- MgAl2GeAs4 [Pmn21]: HSE06 hybrid DFT calculated minimum vertical gap between the valence and conduction bands 2.08 eV, calculated E_gap with SO coupling 1.61 eV
- K2Pb(SeO3)2 [R-3m, no. 166]: r2SCAN meta-GGA calculated minimum vertical gap between the valence and conduction bands 3.98 eV, calculated E_gap with SO coupling 3.29 eV
- Pb2SCl2 [P-3m1]: HSE06 hybrid DFT calculated minimum vertical gap between the valence and conduction bands 2.33 eV, calculated E_gap with SO coupling 1.84 eV, calculated minimum vertical band gap in the presence of SOC 1.84 eV
- AlH2Cl3 [Cmcm]: r²SCAN+rVV10 calculated minimum vertical gap between the valence and conduction bands 4.91 eV